compound & space group & case & theory & remark & result \\
\hline
Co (0001)–MgWO$_{4}$ (010) interface & - & - & r2SCAN+rVV10 with HSE06 band edges & - & E$_{c}$ − E$_{F}$ at the interface 0.752 eV \\
the interface of Ge on Si(001) & - & - & HSE & - & VBO (Ge relative to Si) 0.87 eV; CBO (Ge relative to Si) 0.27 eV \\
CoNiSi2 & P21 & (001) surface, 8.8 Å film & vdW-DF2 & - & work function 4.73 eV \\
Cs2CaBr4 & I4/mmm & - & HSE & - & calculated smallest direct band-gap energy E$_{g}$,dir 5.73 eV \\
Ca2Ni3PdSn4 & P-4m2 & - & r²SCAN & - & Im ε$_{inter}$ at ħω = 3 eV 7.6; Im ε$_{inter}$ at ħω = 5 eV 6.2 \\
Fe$_{2}$(TeO$_{3}$)Cl$_{2}$ & P2$_{1}$/m & - & r2SCAN+U+rVV10 & - & E_above_hull 5 meV per atom; volumetric mass density 4.40 g/cm3; spin-orbit-corrected formation energy per atom -1.310 eV/atom \\
NiPd$_{2}$F$_{9}$ & P321 & - & r2SCAN+U shifted to the HSE06 gap & - & direct absorption onset at α = 10 μm⁻¹ 0.92 eV; η$_{max}$ of an ideal 0.5 μm thick solar cell (direct transitions only) 23.8 % \\
C16H11MnN4O3 & P-1 & - & HSE & - & calculated energy gap 3.45 eV \\
Ba$_{2}$Sb$_{4}$SiS$_{10}$ & P4$_{2}$/mbc & - & r2SCAN+rVV10 & - & effective mass of electrons 0.50 m0 \\
Ga$_{4}$Al$_{3}$InAs$_{6}$Sb$_{2}$ & Cm & [100] axis strained uniaxially by -1.2% & GGA-PBEsol & - & atomic volume 24.9 Å3/atom \\
Rb$_{2}$HgTeS & P2$_{1}$/m & - & r2SCAN+rVV10 & - & mean atoms-in-molecules (AIM) basin volume for Rb 30.6 Å^3; mean atoms-in-molecules (AIM) basin volume for Hg 32.9 Å^3; mean atoms-in-molecules (AIM) basin volume for Te 55.5 Å^3; mean atoms-in-molecules (AIM) basin volume for S 38.0 Å^3 \\
ZrTaRu$_{2}$ & P4/mmm & - & r²SCAN & - & E$_{f}$ -0.53 eV/atom \\
HfZrO$_{4}$ & Pc & Ta$_{\mathrm{Hf}}$-Al$_{\mathrm{Zr}}$ pair, ordered alloy phase & HSE & some electrons of Al_Zr–Ta_Hf(-5) may be the host's own; Al_Zr–Ta_Hf(-5) may not be converged; some electrons of Ta_Hf(-4) may be the host's own & binding energy ((Al$_{\mathrm{Zr}}$–Ta$_{\mathrm{Hf}}$)$^{5-}$ from Al$_{\mathrm{Zr}}^{-}$ + Ta$_{\mathrm{Hf}}^{4-}$, energy cost of separating the pair) -0.23 eV \\
GaHTe & Cm & - & r2SCAN+rVV10 shifted to the HSE06 gap & - & calculated absorption onset relative to the band gap 0.79 eV; direct absorption onset at α = 10 μm⁻¹ 3.04 eV; absorption coefficient at 589 nm from direct transitions 0.00 per μm; η$_{max}$ of an ideal 0.5 μm thick solar cell (direct transitions only) 8.0 % \\
ScTe & P6$_{3}$/mmc & biaxially strained by -1% in the (0001) plane & LDA (VWN) & - & density of electronic states g(E) within roughly 0.2 eV on either side of the Fermi level 0.620 states/eV per atom \\
Ag$_{5}$Al$_{7}$ & Pm & Pt$_{\mathrm{Ag}}$ defect (site 4 of 5), 1 out of 10 & r2SCAN+SOC & - & substitution energy E$_{sub}$ -2.12 eV \\
Ti12CoZn3 & P4/mmm & - & r²SCAN & - & shortest Ti–Co distance 2.73 Å; d$_{NN}$(Ti–Ti) 2.73 Å; shortest Ti–Zn distance 2.83 Å \\
Na3AcBi2Se6 & C2/m & - & r2SCAN+rVV10 & - & Bi-site V$_{zz}$ -0.60 ×10²¹ V/m²; EFG asymmetry parameter η at the Bi site 0.99; absolute value of the nuclear quadrupole coupling constant of bismuth 6.10 MHz; highest NQR transition frequency for Bi 0.931 MHz; Ac-site V$_{zz}$ 7.15 ×10²¹ V/m²; EFG asymmetry parameter η at the Ac site 0.27 \\
KTaSi$_{3}$O$_{9}$ & P$\bar{6}$c2 & - & r²SCAN & - & m$_{e}$* (DOS) 8.6 m0; N$_{c}$ at room temperature 6.4e+20 cm^-3; ΔE to next CB 0.00 eV; hole effective mass m$_{p}$* 2.6 m0; hole DOS effective mass 6.5 m0; effective density of states at the valence band edge at room temperature 4.1e+20 cm^-3 \\
Ga$_{6}$Al$_{2}$N$_{7}$P & P3m1 & As$_{\mathrm{N}}$ defect (site 3 of 7), doped with 14.3% arsenic & LDA & - & density of electronic states g(E) within roughly 0.4 eV on either side of the Fermi level 0.086 states/eV per atom \\
TaNb$_{2}$AuC$_{2}$S & R3m & - & GGA-PBEsol & - & volumetric mass density 10.66 g/cm3; decomposition energy (negative if stable) 33 meV per atom; total DOS at the Fermi energy 0.52 per eV per atom \\
HfS$_{2}$ & R$\bar{3}$m & V$_{\mathrm{S}}$ defect & DD-RSH-CAM & further charges may be stable & (2+/+) CTL above the VBM 1.95 eV; (2+/+) CTL below the CBM 0.08 eV; (+/0) CTL above the VBM 2.01 eV; (+/0) CTL below the CBM 0.02 eV \\
In$_{5}$Sn$_{2}$Bi$_{5}$ & C2/m & - & r2SCAN+rVV10 & - & intensity reflection coefficient at 450 nm 77 %; intensity reflection coefficient at 550 nm 78 %; intensity reflection coefficient at 633 nm 80 %; intensity reflection coefficient at 650 nm 80 % \\
CaZr4N6 & Cmcm & - & r²SCAN & - & bulk modulus K 186 GPa \\
La(SeO$_{3}$)F & P$\bar{1}$ & - & r2SCAN + spin-orbit coupling & - & SOC-corrected r2SCAN band gap 4.77 eV \\
LaMgAsO & P4/nmm & - & GGA-PBEsol & - & lowest optical phonon frequency at Γ (imaginary shown as negative) 61.19 cm^-1 \\
In$_{2}$Sn$_{3}$S$_{7}$(100) slab & P2$_{1}$/m & - & r2SCAN+rVV10 & - & surface energy σ 0.40 J/m2 \\
BaAg(SO4)2 & C2/m & - & HSE & - & largest sphere-integrated Ag moment magnitude 0.57 μB \\
V$_{4}$GeC$_{2}$S & P$\bar{6}$m2 & - & r²SCAN & - & average Bader charge of V 1.37 e; average Bader charge of Ge -0.77 e; average Bader charge of C -1.77 e; average Bader charge of S -1.15 e \\
SrLa$_{5}$F$_{17}$ & P1 & - & r²SCAN & without LO-TO splitting & ω$_{max}$(Γ) 445 cm^-1 \\
CsYbCoS$_{3}$ & Cmcm & at a temperature of 300 K & r2SCAN+rVV10 & - & median group speed of heat-carrying modes in the direction of best heat conduction 1.2 km/s; median lifetime of heat-carrying phonons along the direction of highest thermal conductivity 11 ps \\
Mo$_{2}$Se$_{3}$S & P3m1 & - & G₀W₀@r2SCAN & - & G₀W₀ onset energy for fast impact ionization by hot electrons 4.54 eV; calculated G0W0 band gap used for the impact ionization rates 1.17 eV; onset energy of fast impact ionization for holes (G0W0) 4.0 eV; G0W0 electron lifetime at 15 eV above the CBM 0.51 fs \\